Simulation summary

We ran SevenNet-0 (machine-learned potential) on KCO2H (space group #63) and found that its unit cell volume (20 atoms) is 291.6 Å³.
When Mg2TiO5B (space group #55) is calculated with r2SCAN+U, the unit cell volume is 351.0 Å³ and the number of formula units Z is 4.